r²SCAN gives BP (boron monophosphide) (R-3m, no. 166) a volume of the unit cell (hexagonal axes) of 140.1 Å³ and a number of formula units Z of 6. MS-PBEl predicts that LiSr2CuO4 (P4/mmm, no. 123) has a cell volume of 108.6 Å³ and a number of formula units Z of 1. optB86b-vdW predicts that Ag2HgSnSTe3 (Cm, no. 8) has a cell volume V (16 atoms) of 498.0 Å³ and a volume per atom of 31.12 Å³. r²SCAN predicts that ScAl4P5 (I-4) has a conventional cell volume (Z = 2) of 432.2 Å³. r²SCAN predicts that MgIrAuIn (P4mm, no. 99) has a volume of the conventional unit cell of 68.60 Å³ and a number of atoms in the cell of 4. r²SCAN predicts that Na6GaP3 (P-1, no. 2) has a volume of the unit cell of 904.4 Å³ and a number of formula units Z of 4. HSE06 predicts that Nb4Pd (Fmmm, no. 69) has a volume of the unit cell of 342.2 Å³ and a number of atoms in the cell of 20. r²SCAN predicts that TcSb2 (Pnnm, no. 58) has a unit-cell volume (Z = 2) of 134.6 Å³.